Computed values

r²SCAN predicts that radium strontium indium oxide (RaSr2In6O12) (P-6) has a formation energy relative to the convex hull of 19 meV atom⁻¹, an E_coh per atom of 4.73 eV per atom, a density of 7.35 g/cc and a formation energy with SOC of -2.178 eV per atom.
r²SCAN+rVV10 predicts that SrP4 (P21/c) has a K0 of 49 GPa.
r²SCAN+rVV10 predicts that melt-quenched amorphous boron-nitrogen-hydrogen (46 at.% B, 16 at.% N and 38 at.% H, mass density 1.966 g cm⁻³) (remark: a learned potential made the glass) has an ε∞ of 5.05 and an ε_static of 7.30.
r²SCAN+rVV10 predicts that Sr3Sb2 (Pnma) has a formation energy relative to the convex hull of 0.0 meV atom⁻¹, an E_coh per atom of 3.54 eV per atom, a density of 4.49 g/cc and a formation energy with SOC of -1.258 eV per atom.
r²SCAN predicts that zinc platinum oxide (ZnPt3O6) (Cmmm) has an elastic constant C11 of 360 GPa, an elastic constant C12 of 162 GPa, an elastic constant C13 of 136 GPa, an elastic constant C22 of 367 GPa, an elastic constant C23 of 154 GPa and an elastic constant C33 of 359 GPa.
r²SCAN gives Ti5Se8 (C2/m) a K/G of 1.40, a compressional wave velocity of 4.69 km/s, a speed of sound (transverse waves) of 2.84 km/s, a mean sound velocity vm of 3.14 km/s, a Debye temp. of 339 K and a glass limit of κ_lat of 0.76 W m⁻¹ K⁻¹.
HSE gives iron gallium silicide (FeGaSi) (F-43m) a calculated band gap of 0.00 eV.
r²SCAN gives Ba3CaP2N6 (P-3m1) an E(VB) − E(VB−1) of 0.13 eV.
r²SCAN predicts that a neutral O vacancy in Ba4Ir6O19 (I23) (site 2a at 0 0 0, O-rich) has a formation energy before geometry optimization of 3.27 eV and a change in total magnetization of 0.0 μ_B.
r²SCAN+SOC predicts that C14 Laves phase CaCd2(10-10) surface (15.4 Å film) has a work function Φ of 3.18 eV.
r²SCAN gives MgCo6As2P2 (Amm2) a magnetic moment of 0.22 μB/atom.
r²SCAN predicts that Ti8C4O3 (C2/m) has an imaginary dielectric function ε2 (interband only) at 0.5 eV of 65, an imaginary dielectric function ε2 (interband only) at 0.75 eV of 42, an imaginary dielectric function ε2 (interband only) at 1 eV of 34, an imaginary dielectric function ε2 (interband only) at 1.25 eV of 29, an imaginary dielectric function ε2 (interband only) at 1.5 eV of 27 and an imaginary dielectric function ε2 (interband only) at 2 eV of 14.
r²SCAN+rVV10 predicts that Sc3SbTe2 (Immm) has a square root of the per-axis mean-square displacement (MSD) of Sc at 0 K of 0.053 Å, a square root of the per-axis mean-square displacement (MSD) of Sb at 0 K of 0.038 Å and a square root of the per-axis mean-square displacement (MSD) of Te at 0 K of 0.038 Å.
r²SCAN predicts that intermetallic LaPt2Ag2 (I4/mmm) has an average imaginary part of the interband relative permittivity (800–2500 nm) of 22.
r²SCAN+U and HSE06 gives Mg2V3O8 (C2/m) a highest infrared-active longitudinal optical mode frequency of 853 cm-1.
HSE predicts that C8H13CuN5O7 (P-1) has a calculated Eg^dir of 3.67 eV.